fcc Au (111) on a hexagonal ZnS (0001)A [4H polytype] substrate
functional: r2SCAN+rVV10
d_min (film–substrate): 2.35 Å
interfacial dipole energy: -0.188 eV